Calculated properties

1. Hg₂GeTe₄ [I4̄], (0 0 1) slab: r²SCAN+D4 (remark: may be polar) γ_surf 0.53 J/m²
2. orthorhombic MoP₂ (010) contact on cubic Rb₂Se (111): r²SCAN+rVV10 with HSE06 band edges (remark: this method failed a lab check: a barrier's change between two metals on one substrate) barrier height Φ_Bn 2.23 eV, barrier height Φ_Bp 0.40 eV
3. MgNiPt₂ [P4/mmm]: r2SCAN magnitude of the Ni spin magnetic moment with spin-orbit coupling 0.88 Bohr magnetons, magnitude of the Pt spin magnetic moment with spin-orbit coupling 0.19 Bohr magnetons, total spin moment M_spin with spin–orbit coupling (SOC) 1.16 μB per formula unit
4. NbV2Se6 [C2/m]: r²SCAN+rVV10 exfoliation energy normalised by in-plane area 21.0 meV/Å^2, exfoliation energy 72 meV atom⁻¹, exfoliation energy from a more stable stacking 23.0 meV/Å^2, single-layer electronic density of states at the Fermi energy 0.46 per eV per atom, monolayer work function 5.41 eV
5. YRh₂Sn [I4/mmm]: PBEsol incompressibility 154 GPa
6. Ni8Mg [I4/mmm], on the lattice of Ni8Al: r2SCAN mean nearest-neighbour (NN) spacing 2.413 Å, mean distance between the magnesium site and the 12 closest atoms 2.511 Å
7. BiIrS [P2₁3]: r2SCAN frequency of the strongest IR mode 167 cm⁻¹, intensity of the strongest IR band 253 km/mol, ΣI_IR 522 km/mol, highest polar longitudinal optical phonon frequency 329 cm⁻¹
8. LaNi3Zn2 [P6/mmm]: r2SCAN (remark: metallic, and in good metals electrons carry most of the heat) B/G 2.44, P-wave velocity V_P 4.80 km s⁻¹, transverse speed of sound 2.47 km s⁻¹, mean sound speed 2.77 km s⁻¹, θ_Debye 332 K, glass limit of κ_lat 0.88 W m⁻¹ K⁻¹
9. Pt5Be4Zn [P4/mmm]: r2SCAN CIELAB lightness L* 81, CIELAB a* 0.00, CIELAB yellow-blue coordinate b* 7, chroma in the CIE L*a*b* colour space 7
10. Sr₃SnSe₄ [Pmm2]: r²SCAN+SOC (remark: The undoped crystal's own electrons and holes change the coefficient by 10 μV/K or more up to 10¹⁸ per cm³ at 900 K, and the second set's often at heavier doping and lower temperature too. Those values hang on the gap, and on giving electrons and holes the same relaxation time. r2SCAN usually makes a gap too narrow. HSE06 gives these bands a gap of 0.98 eV) intrinsic S_aa(600 K) -108 μV K⁻¹, intrinsic S_aa(900 K) -76 μV K⁻¹, intrinsic Seebeck coefficient along the c axis at 600 K -54 μV K⁻¹, intrinsic Seebeck coefficient along the c axis at 900 K -36 μV K⁻¹
11. Hf₂Zr₂CN₃ [P3̄m1]: PBEsol lowest zone-centre optic mode frequency (negative when imaginary) 99.93 cm⁻¹, ab-plane electron-phonon resistivity at 300 K 29.58 μΩ·cm, phonon contribution to the c-axis resistivity at 300 K 11.25 μΩ·cm, λ_ep 0.391, electron MFP at 300 K 8.095 nm
12. Ta₂Se contact on InGaP₂ (001): r2SCAN interfacial energy -0.18 J/m²
13. InSe (0001) (P6₃/mmc)/rhombohedral La₂GeI₂ (0001): r²SCAN+rVV10 interfacial work of separation 0.19 J/m², d_min (film–substrate) 3.77 Å, interface dipole 0.02 eV
14. Ba₃Cu₄Ga₂ [C2/m]: r2SCAN CIELAB lightness L* 80, CIELAB a* -3, CIELAB yellow-blue coordinate b* 7, chroma in the CIE L*a*b* colour space 8
15. Cr₃GaC [Pm3̄m], j: 0.55, double counting: fixed, bands: pbesol, kelvin: 600: PBEsol+DMFT at 600 K with J = 0.55 eV and a fixed double counting share of the density of states projected onto magnetic ions at the poorer gap edge in dynamical mean-field theory (0 if there is no gap or a wide band sets it) 0.00 %
16. Cs2NaLuAs2 [Ibam]: r²SCAN+rVV10 Bader partial charge averaged over Cs sites 0.69 e, Bader partial charge averaged over Na sites 0.80 e, Bader partial charge averaged over Lu sites 1.65 e, Bader partial charge averaged over As sites -1.91 e